Simulation summary

| Crystal | Symmetry | Method | Average energy of the polar longitudinal-optic modes [meV] |
|---|---|---|---|
| triclinic TiZnSb2O6 | P1 | DFT-r2SCAN | 54 |